DFT results

Ba2TiPbO6 (space group No. 123) | DFT-PBEsol | volume of the conventional unit cell (10 atoms): 142.0 Å³
hcp Li (space group No. 194) | MEAM (force field) | volume of the conventional unit cell: 42.51 Å³ | number of atoms in the cell: 2
Rb4PI (space group No. 166) | DFT-PBEsol | volume of the conventional unit cell (hexagonal axes): 873.9 Å³ | number of formula units Z: 3 | volume per atom: 48.55 Å³
TiPdAuIn (space group No. 216) | DFT-r2SCAN | volume of the conventional unit cell (Z = 4): 274.9 Å³
GeSiCSn (space group No. 156) | MACE-MPA-0 (machine-learned potential) | volume of the conventional unit cell (4 atoms): 74.79 Å³
IrGe (space group No. 62) | PET-OMAD-S (machine-learned potential) | volume of the conventional unit cell (Z = 4): 123.0 Å³ | volume per atom: 15.38 Å³
ScPdPtZn (space group No. 216) | MS1 | volume of the conventional unit cell: 251.1 Å³ | number of atoms in the cell: 16
In2ZrI6 (space group No. 148) | rVV10 | volume of the conventional unit cell (hexagonal axes, Z = 3): 1095 Å³
BaAl2P2 (space group No. 194) | BLYP | volume of the conventional unit cell (Z = 2): 262.5 Å³
PbBrF (space group No. 129) | r²SCAN+D3 | volume of the conventional unit cell: 132.3 Å³ | number of atoms in the cell: 6
MgZn2SSe2 (space group P3m1) | DFT-r2SCAN | volume of the conventional unit cell: 136.2 Å³ | number of atoms in the cell: 6 | volume per atom: 22.70 Å³
HgCl2 (space group No. 62) | r²SCAN+rVV10 | volume of the conventional unit cell (Z = 4): 316.4 Å³
AlGeO3 (space group No. 162) | DFT-r2SCAN | volume of the conventional unit cell (Z = 2): 116.5 Å³
FrRb2Ag3Bi2 (space group R-3m) | DFT-HSE06 | volume of the conventional unit cell (hexagonal axes, 24 atoms): 903.6 Å³
Cr2GeO5 (space group No. 2) | r²SCAN+U+rVV10 | volume of the conventional unit cell: 156.6 Å³ | number of atoms in the cell: 16
W3RhP2 (space group No. 131) | r²SCAN+rVV10 | volume of the conventional unit cell (Z = 2): 176.2 Å³
YNiGa2 (space group No. 63) | vdW-DF3-opt2 | volume of the conventional unit cell: 270.6 Å³ | number of atoms in the cell: 16 | volume per atom: 16.91 Å³
Ba7Cr(O2)8 (space group No. 8) | PBE0 | volume of the conventional unit cell: 812.2 Å³ | number of atoms in the cell: 48
spinel CdFe2O4 (space group Fd-3m) | MACE-MPA-0 (machine-learned potential) (remark: not the ground state) | volume of the conventional unit cell (56 atoms): 694.6 Å³
TaNbC2 (space group P3m1) | PET-MAD-S 1.6 (machine-learned potential) | volume of the conventional unit cell: 134.7 Å³ | number of formula units Z: 3
RuSi4P4 (space group No. 1) | DFT-PBEsol | volume of the conventional unit cell (Z = 1): 149.1 Å³
Hf2Pb2CGe3 (space group No. 25) | DFT-r2SCAN | volume of the conventional unit cell: 207.6 Å³ | number of formula units Z: 1
Sc2ZnGa9 (space group No. 123) | DFT-r2SCAN | volume of the conventional unit cell (Z = 1): 203.4 Å³ | volume per atom: 16.95 Å³
In4Al3N7 (space group No. 160) | DFT-r2SCAN | volume of the conventional unit cell (hexagonal axes, 42 atoms): 451.0 Å³
AcRu4Sb12 (space group No. 204) | DFT-r2SCAN | volume of the conventional unit cell (Z = 2): 819.7 Å³
ScIr3C (space group No. 221) | DFT-PBEsol | volume of the conventional unit cell (5 atoms): 68.71 Å³ | volume per atom: 13.74 Å³
IrNi5PtAg (space group No. 24) | PET-OMat-S (machine-learned potential) | volume of the conventional unit cell: 410.0 Å³ | number of atoms in the cell: 32
Hf2TlN (space group P63/mmc) | DFT-r2SCAN | volume of the conventional unit cell: 135.7 Å³ | number of formula units Z: 2 | volume per atom: 16.96 Å³
Ba2IrZn3Sn4 (space group No. 115) | DFT-r2SCAN | volume of the conventional unit cell: 250.4 Å³ | number of formula units Z: 1
NiCuMg (space group No. 156) | SevenNet-0 (machine-learned potential) | volume of the conventional unit cell (Z = 2): 82.24 Å³
TiTeSe (space group No. 11) | r²SCAN+D4 | volume of the conventional unit cell (Z = 2): 153.5 Å³
Cu2FeH6 (space group No. 225) | DFT-PBE | volume of the conventional unit cell: 230.0 Å³ | number of formula units Z: 4